HgCdO2 (11-1) (C2/m)/SrF2 (110) (Fm-3m) heterojunction / r2SCAN+rVV10 with HSE06 band edges / valence offset (film less substrate): 3.03 eV / conduction offset (film less substrate): -4.20 eV
Cu3TaSe4 (110) (P-43m)/GeSe (001) (Pnma) heterojunction / r2SCAN+rVV10 with HSE06 band edges / valence offset (film less substrate): -0.30 eV / conduction offset (film less substrate): 0.76 eV
BaTiO3 (010) (Amm2)/KDyS2 (10-14) (R-3m) heterojunction / r2SCAN+rVV10 with HSE06 band edges (remark: 4f levels left out) / valence offset (film less substrate): -2.21 eV / conduction offset (film less substrate): -1.85 eV
NdAlO3 (11-20) (R-3c)/GeTe (11-20) (R3m) heterojunction / r2SCAN+rVV10 with HSE06 band edges (remark: 4f levels left out) / valence offset (film less substrate): -3.66 eV / conduction offset (film less substrate): 1.31 eV
PbSe (111) (Fm-3m)/FeP2 (010) (Pnnm) heterojunction / r2SCAN+rVV10 with HSE06 band edges / valence offset (film less substrate): 1.24 eV / conduction offset (film less substrate): -0.0667 eV
ZnSnSb2 (110) (I-42d)/AgAlTe2 (110) (I-42d) heterojunction / HSE06 (remark: not checked against measurements) / valence offset (film less substrate): 0.89 eV / conduction offset (film less substrate): -0.71 eV
AlGaAs2 (112) (P-4m2) [zincblende (110)]/InBr (110) (Cmcm) heterojunction / r2SCAN+rVV10 with HSE06 band edges / valence offset (film less substrate): 0.0407 eV / conduction offset (film less substrate): 0.485 eV
P-4m2 InGaSb2(100) [zincblende (110)] on Pnma GeSe(100) / r2SCAN+rVV10 with HSE06 band edges / valence offset (film less substrate): 0.32 eV / conduction offset (film less substrate): -0.90 eV
GaN (100) (F-43m)/AgLaOS (001) (P4/nmm) heterojunction / r2SCAN+rVV10 with HSE06 band edges / valence offset (film less substrate): 0.273 eV / conduction offset (film less substrate): 0.883 eV
CaO2 (001) (I4/mmm)/ZnS (100) (F-43m) heterojunction / r2SCAN+rVV10 with HSE06 band edges / valence offset (film less substrate): -1.37 eV
Cs2PbCl6 (100) (Fm-3m)/CuCl (100) (F-43m) heterojunction, fit 2 / r2SCAN+rVV10 with HSE06 band edges / valence offset (film less substrate): -1.23 eV / conduction offset (film less substrate): -1.17 eV
WSe2 (0001) (P63/mmc)/AgInO2 (11-20) (R-3m) heterojunction / r2SCAN+rVV10 with HSE06 band edges / valence offset (film less substrate): 0.55 eV / conduction offset (film less substrate): 0.35 eV
Th3N4 (0001) (R-3m)/CuInS2 (101) (I-42d) heterojunction / r2SCAN+rVV10 with HSE06 band edges / valence offset (film less substrate): -0.0474 eV / conduction offset (film less substrate): 0.999 eV
ZnSe (100) (F-43m)/ZnGeAs2 (100) (I-42d) heterojunction, fit 2 / r2SCAN+rVV10 with HSE06 band edges (remark: not checked against measurements) / valence offset (film less substrate): -0.68 eV / conduction offset (film less substrate): 0.64 eV
MoS2 (0001) (R3m)/BaTiO3 (100) (P4mm) heterojunction / r2SCAN+rVV10 with HSE06 band edges / valence offset (film less substrate): 1.40 eV / conduction offset (film less substrate): -0.475 eV
Fm-3m BaF2(110) on P3221 SiO2(10-11), fit 2 / r2SCAN+rVV10 with HSE06 band edges / valence offset (film less substrate): -1.23 eV / conduction offset (film less substrate): -0.254 eV
NiBr2 (0001) (R-3m)/Cu2CdGeTe4 (001) (I-42m) heterojunction / r2SCAN+rVV10 with HSE06 band edges / valence offset (film less substrate): -2.09 eV / conduction offset (film less substrate): 0.664 eV
P42/mnm MgF2(110) on P-4m2 CdZnTe2(100) [zincblende (110)] / r2SCAN+rVV10 with HSE06 band edges / valence offset (film less substrate): -5.91 eV / conduction offset (film less substrate): 2.19 eV
PtS2 (0001) (P-3m1)/BaAu2O4 (100) (I41/a) heterojunction / r2SCAN+rVV10 with HSE06 band edges / valence offset (film less substrate): 1.45 eV / conduction offset (film less substrate): -0.35 eV
Pnma Ca2Sn(100) on I222 Ag2BaSnS4(001) / r2SCAN+rVV10 with HSE06 band edges / valence offset (film less substrate): 0.957 eV / conduction offset (film less substrate): 0.0157 eV
Ga2Te5 (100) (I4/m)/NdNbO4 (22-1) (C2/c) heterojunction / r2SCAN+rVV10 with HSE06 band edges (remark: 4f levels left out) / valence offset (film less substrate): 1.80 eV / conduction offset (film less substrate): -1.89 eV
HfO2 (101) (P42/nmc)/PrCuS2 (001) (P21/c) heterojunction / r2SCAN+rVV10 with HSE06 band edges (remark: 4f levels left out) / valence offset (film less substrate): -2.45 eV / conduction offset (film less substrate): 1.79 eV
MgAl2O4 (110) (Fd-3m)/GeTe (110) (Fm-3m) heterojunction, fit 2 / r2SCAN+rVV10 with HSE06 band edges / valence offset (film less substrate): -3.90 eV / conduction offset (film less substrate): 3.09 eV
GaN (0001)A (P63mc)/MgCl2 (0001) (P-3m1) heterojunction, fit 2 / r2SCAN+rVV10 with HSE06 band edges / valence offset (film less substrate): 0.353 eV / conduction offset (film less substrate): -3.45 eV
SrMg2N2 (0001) (P-3m1)/WSe2 (0001) (P63/mmc) heterojunction / r2SCAN+rVV10 with HSE06 band edges / valence offset (film less substrate): 0.379 eV / conduction offset (film less substrate): 1.91 eV
P63/mmc SrCuAs(10-12) on F-43m InP(110) / r2SCAN+rVV10 with HSE06 band edges / valence offset (film less substrate): 1.15 eV / conduction offset (film less substrate): 0.294 eV
CuNbO3 (110) (C2/m)/GaSb (110) (F-43m) heterojunction / r2SCAN+rVV10 with HSE06 band edges / valence offset (film less substrate): -1.87 eV / conduction offset (film less substrate): -0.246 eV
Cu2SnS3 (010) (Cc)/KHgF3 (110) (Pm-3m) heterojunction / r2SCAN+rVV10 with HSE06 band edges / valence offset (film less substrate): 1.07 eV / conduction offset (film less substrate): -0.50 eV
TiS3 (001) (P21/m)/AgScSe2 (10-10) (P-3m1) heterojunction / r2SCAN+rVV10 with HSE06 band edges / valence offset (film less substrate): -0.07 eV / conduction offset (film less substrate): -0.33 eV
MgS (100) (Fm-3m)/Bi2Sn2O7 (110) (Fd-3m) heterojunction / r2SCAN+rVV10 with HSE06 band edges / valence offset (film less substrate): 1.25 eV / conduction offset (film less substrate): 1.58 eV
Ca4As2O (001) (I4/mmm)/AlN (10-10) (P63mc) heterojunction / r2SCAN+rVV10 with HSE06 band edges / valence offset (film less substrate): 2.09 eV / conduction offset (film less substrate): -1.69 eV
InPO4 (011) (Cmcm)/SrO (100) (Fm-3m) heterojunction / r2SCAN+rVV10 with HSE06 band edges / valence offset (film less substrate): -2.31 eV / conduction offset (film less substrate): -2.56 eV